Simulation summary

Calculations on Sc₄Ru [I4/m] with PBEsol+DMFT yield a Sommerfeld parameter γ of 12.135 mJ/(mol K²).
Calculations on double perovskite lanthanum zinc titanate (La2ZnTiO6) with r²SCAN yield a constant-volume heat capacity at 50 K of 37 J/(mol K), a constant-volume heat capacity at 100 K of 94 J/(mol K), a constant-volume heat capacity at 200 K of 169 J/(mol K), a constant-volume heat capacity at 298 K of 204 J/(mol K), a constant-volume heat capacity at 600 K of 236 J/(mol K) and a constant-volume heat capacity at 1000 K of 244 J/(mol K).
Calculations on Ta₅Cr₂ [R3̄m] with PBEsol+DMFT yield a Sommerfeld parameter γ of 19.894 mJ/(mol K²).
Calculations on Na₄SnSe₄ [P4̄2₁c] with r2SCAN+rVV10 yield a constant-volume heat capacity at 50 K of 86.4 J/(mol K), a constant-volume heat capacity at 100 K of 161.1 J/(mol K), a constant-volume heat capacity at 200 K of 205.2 J/(mol K), a constant-volume heat capacity at 298 K of 215.1 J/(mol K), a constant-volume heat capacity at 600 K of 222.3 J/(mol K) and a constant-volume heat capacity at 1000 K of 223.2 J/(mol K).